First-principles data

rSCAN gives wurtzite ZnO a volume of the unit cell (4 atoms) of 47.39 Å³.

MS-B86bl gives N2 Nb1 Y1 (P6<sub>3</sub>/mmc) a volume of the unit cell of 97.53 Å³ and a number of formula units Z of 2.

MS2 predicts that rock-salt HfC has a volume of the unit cell (Z = 4) of 98.12 Å³.

r²SCAN predicts that Mn2Fe5 (P-1) has a volume of the unit cell of 173.3 Å³ and a number of atoms in the cell of 14.

r²SCAN gives ScTi4C4O (I4/m) a volume of the unit cell (Z = 2) of 208.6 Å³ and a volume per atom of 10.43 Å³.

PET-OMat-S (machine-learned potential) predicts that Cu1 Pb1 Pd2 (Pmmn) has a volume of the unit cell (Z = 2) of 134.0 Å³.

r²SCAN predicts that HfTiVTa2C5 (Pm) has a volume of the unit cell (Z = 2) of 215.7 Å³.

TM gives As1 Ni1 Pd1 (P-62m) a volume of the unit cell of 121.1 Å³, a number of atoms in the cell of 9 and a volume per atom of 13.46 Å³.

LDA predicts that C1 Mg1 N2 (R-3m) has a volume of the unit cell (hexagonal axes, 12 atoms) of 125.1 Å³.

r²SCAN predicts that Ga1 Mn3 Pd12 (P4/mmm) has a volume of the unit cell (Z = 1) of 236.6 Å³.

r²SCAN gives Pd1 Sn4 (Ccce) a volume of the unit cell (Z = 4) of 483.9 Å³.

r²SCAN+U predicts that Co1 Mn1 O6 Tl2 (R3) has a volume of the unit cell (hexagonal axes, Z = 3) of 339.9 Å³ and a volume per atom of 11.33 Å³.

r²SCAN gives Fe1 N18 Ta35 (Cm) a volume of the unit cell (Z = 2) of 1429 Å³.

PBEsol predicts that Sc2ZrMg (Pmm2) has a volume of the unit cell (Z = 1) of 90.73 Å³ and a volume per atom of 22.68 Å³.

PBEsol predicts that Nb (Im-3m) has a volume of the unit cell (2 atoms) of 34.98 Å³.

EAM (force field) gives Ag1 Pt3 (Cmmm) a volume of the unit cell (Z = 2) of 120.4 Å³.